DFT results

- GaTa4Te6Se2 [Imm2]: r2SCAN+rVV10 volume of the conventional unit cell 668.2 Å³, number of atoms in the cell 26
- Sn3Si3C2Ge4 [Pmm2]: r2SCAN meta-GGA volume of the conventional unit cell 240.5 Å³, number of formula units Z 1
- Gd3FeAlS7 [P63]: r2SCAN meta-GGA unit cell volume (Z = 2) 501.8 Å³, volume per atom 20.91 Å³
- Ca2RuO5 [Pna21]: r2SCAN meta-GGA unit cell volume (32 atoms) 395.5 Å³, volume per atom 12.36 Å³
- LiSbSiO4 [P1]: r2SCAN+U cell volume V (7 atoms) 92.82 Å³
- CdBe4S3Te2 [Imm2]: PET-OMAD-S (machine-learned potential) volume of the unit cell (Z = 2) 380.8 Å³
- TaZn2 [Fd-3m]: WC conventional cell volume (24 atoms) 343.9 Å³, volume per atom 14.33 Å³
- ordered SnPTe0.5Se0.5 [Imm2]: HSE06 hybrid DFT unit cell volume (12 atoms) 308.2 Å³
- Sc3Pd2Cu [P4/mmm]: SevenNet-l3i5 (machine-learned potential) volume of the conventional unit cell 107.1 Å³, number of atoms in the cell 6
- InAlPSb [Pmm2]: PET-MAD-S 1.6 (machine-learned potential) volume of the conventional unit cell 108.9 Å³, number of formula units Z 1
- LaGa2 [P6/mmm]: DFT (PBE) unit cell volume 72.47 Å³, number of formula units Z 1
- vacancy-ordered double perovskite Rb2SnBr6: rev-vdW-DF2 conventional cell volume 1205 Å³, number of atoms in the cell 36
- Fe3Ag3Ga2 [Pmmm]: PET-OMat-S (machine-learned potential) cell volume V 119.6 Å³, number of formula units Z 1
- Ag2B [Pnnm]: optB88-vdW unit cell volume 92.58 Å³, number of formula units Z 2
- FeCdSn5 [Ama2]: r2SCAN meta-GGA unit cell volume 671.5 Å³, number of atoms in the cell 28
- PbHg2STe2 [P3m1]: DFT (PBEsol) cell volume 205.0 Å³, number of atoms in the cell 6